Computed values

[DFT-r2SCAN] Y2Pt3GaGe4 [P-4m2]: conventional cell volume (Z = 1) = 183.8 Å³, volume per atom = 18.38 Å³
[r2SCAN+D3(BJ)] In4Sb2Se9 [Cm]: conventional cell volume (30 atoms) = 782.5 Å³, volume per atom = 26.08 Å³
[DFT-PBEsol] KLaNbRuO6 [F-43m]: conventional cell volume = 490.3 Å³, number of formula units Z = 4, volume per atom = 12.26 Å³
[r2SCAN+rVV10] BiMnNi2 [Pmna]: conventional cell volume (Z = 20) = 1422 Å³
[DFT-r2SCAN] Mn3Be2Ge3 [Cmcm]: conventional cell volume = 431.0 Å³, number of formula units Z = 4, volume per atom = 13.47 Å³
[PET-OMat-S (machine-learned potential)] Pd3Ti [I4/mmm]: conventional cell volume = 121.5 Å³, number of formula units Z = 2
[r2SCAN+D3(BJ)] antimony oxysulfide [Cmc21] (remark: doubtful: it relaxed to a cell whose proportions differ from the given one's by over 8%): conventional cell volume (20 atoms) = 426.2 Å³
[DFT-r2SCAN] barium zirconium borate [R-3]: conventional cell volume (hexagonal axes, Z = 3) = 394.5 Å³
[Hartree-Fock] cadmium pyroantimonate [C2/m]: conventional cell volume (Z = 2) = 346.9 Å³
[DFT-r2SCAN] L21 CuRh2Sn: conventional cell volume (16 atoms) = 233.0 Å³
[DFT-r2SCAN] LiBe2AlS4 [I-4]: conventional cell volume = 266.7 Å³, number of formula units Z = 2
[SevenNet-0+D3(BJ) (machine-learned potential)] BaRhPO6 [P312]: conventional cell volume (Z = 1) = 122.2 Å³
[DFT-r2SCAN] BrClP2Zn4 [I-42m]: conventional cell volume (16 atoms) = 359.0 Å³
[r2SCAN+SOC] Al3V2 [C2/m]: conventional cell volume (10 atoms) = 143.4 Å³
[DFT-r2SCAN] LaN3Y2 [P4/nmm]: conventional cell volume = 193.2 Å³, number of atoms in the cell = 12
[DFT-r2SCAN] Nb2Ta2Ti4W [P-1]: conventional cell volume (9 atoms) = 156.1 Å³
[MACE-MPA-0 (machine-learned potential)] rhombohedral LaAlO3 [R-3c]: conventional cell volume (hexagonal axes) = 335.2 Å³, number of formula units Z = 6, volume per atom = 11.17 Å³
[r2SCAN0] tetragonal barium tungstate: conventional cell volume = 399.8 Å³, number of formula units Z = 4
[DFT-r2SCAN] Y4Ru3Rh [P4/mmm]: conventional cell volume (8 atoms) = 156.6 Å³
[SevenNet-0 (machine-learned potential)] BaNb3O9Sr2 [P4/mmm]: conventional cell volume = 208.4 Å³, number of atoms in the cell = 15, volume per atom = 13.89 Å³
[DFT-PBEsol] hafnium carbide [P63/mmc]: conventional cell volume = 58.41 Å³, number of atoms in the cell = 4, volume per atom = 14.60 Å³
[r2SCAN+U] Br2Ce2I3 [C2/m]: conventional cell volume (14 atoms) = 527.7 Å³
[DFT-r2SCAN] PuNi3-type Ir3Y: conventional cell volume (hexagonal axes) = 631.4 Å³, number of formula units Z = 9
[r2SCAN+rVV10] Ge2MnTe4 [R-3m]: conventional cell volume (hexagonal axes, Z = 3) = 568.1 Å³, volume per atom = 27.05 Å³